First-principles data

| Compound | Symmetry | Method | Result |
|---|---|---|---|
| Ba4ZnSi3 | Pmm2 | DFT-r2SCAN | C11 68.9 GPa; C12 13.4 GPa; C13 13.7 GPa; C22 62.0 GPa; C23 21.8 GPa; C33 32.3 GPa |
| Pd5SrAs2 | Immm, #71 | DFT-r2SCAN | C44 8.7 GPa; C55 30.4 GPa; C66 32.4 GPa |